With DFT-LDA, we obtain for Li2Mg2Cu (No. 166) a volume per atom of 16 Å³/atom.
With r2SCAN meta-GGA, we obtain for Sc2ZnSn2 (No. 127) a volume per atom of 22 Å³/atom.
With r2SCAN+rVV10, we obtain for AgZnGaTe3 (No. 20) a volume per atom of 29 Å³/atom.
With r2SCAN+rVV10, we obtain for Cs2Bi2MnS5 (Pnma) a volume per atom of 30 Å³/atom.
With PET-OMat-S (machine-learned potential), we obtain for La2Se3 (No. 11) a volume per atom of 31 Å³/atom.
With r2SCAN meta-GGA, we obtain for Zr2Pt2Ag (No. 127) a volume per atom of 19 Å³/atom.
With r2SCAN+SOC, we obtain for ScPt2In (No. 123) a volume per atom of 18 Å³/atom.
With r2SCAN+rVV10, we obtain for CuNb2S6 (No. 12) a volume per atom of 19 Å³/atom.
Calculations on PbGeSi4N8 (I-4) with BEEF-vdW yield a volume per atom of 11 Å³/atom.
Calculations on Hf7AlC2N2 (No. 25) with DFT (PBEsol) yield a volume per atom of 15 Å³/atom.
Calculations on KInS (No. 62) with HSE06 hybrid DFT yield a volume per atom of 28 Å³/atom.
Calculations on Zr3Cu4Ge6 (No. 139) with r2SCAN meta-GGA yield a volume per atom of 16 Å³/atom.